First-principles data

HSE06 hybrid DFT run on amorphous ZrO2, Cd on Zr's site (remark: this method failed its lab check; a learned potential made the glass) finished: CTL standard deviation across sites, (-1/-2), relative to E_VBM = 0.27 eV
HSE06 hybrid DFT run on amorphous Si3N4, Pb on Si's site (remark: this method failed its lab check in oxides; a learned potential made the glass; the carrier often lies away from the defect) finished: CTL standard deviation across sites, (+1/0), relative to E_VBM = 0.17 eV
HSE06 hybrid DFT run on a-Hf16.67Si16.67O66.67 (at.%), Ba_Hf center (remark: this method failed its lab check; a learned potential made the glass) finished: CTL standard deviation across sites, (0/-1), relative to E_VBM = 0.21 eV, CTL standard deviation across sites, (-1/-2), relative to E_VBM = 0.37 eV, CTL standard deviation across sites, (0/-2), relative to E_VBM = 0.22 eV
HSE06 hybrid DFT run on a-Si40N40O20 (at.%), Mg_i center (remark: this method failed its lab check in oxides; a learned potential made the glass; the carrier often lies away from the defect) finished: CTL standard deviation across sites, (+2/+1), relative to E_VBM = 0.30 eV, CTL standard deviation across sites, (+1/0), relative to E_VBM = 0.56 eV
HSE06 hybrid DFT run on a-Ge33.33O66.67 (at.%), C_Ge center (remark: this method failed its lab check; a learned potential made the glass; the carrier often lies away from the defect) finished: CTL standard deviation across sites, (-1/-2), relative to E_VBM = 0.49 eV, CTL standard deviation across sites, (0/-2), relative to E_VBM = 0.44 eV
HSE06 hybrid DFT run on amorphous HfAl2O5, Si on O's site (remark: this method failed its lab check; a learned potential made the glass) finished: CTL standard deviation across sites, (+2/-2), relative to E_VBM = 0.18 eV
HSE06 hybrid DFT run on a-La40O60 (at.%), Nb_La center (remark: this method failed its lab check; a learned potential made the glass) finished: CTL standard deviation across sites, (+2/+1), relative to E_VBM = 0.20 eV, CTL standard deviation across sites, (+1/0), relative to E_VBM = 0.32 eV, CTL standard deviation across sites, (0/-1), relative to E_VBM = 0.26 eV, CTL standard deviation across sites, (+2/0), relative to E_VBM = 0.19 eV, CTL standard deviation across sites, (+1/-1), relative to E_VBM = 0.17 eV